DFT results

r2SCAN gives the PtTiSi (210) surface (space group Pnma, no. 62) (remark: on (210), nearest to Si and Ti) a barrier to splitting gaseous H2 in r2SCAN of 0.07 eV, a barrier to splitting adsorbed H2 in r2SCAN of 0.43 eV, a transition-state energy for splitting H2 in r2SCAN of 0.07 eV and an energy of H2's fragments side by side in r2SCAN of -0.03 eV.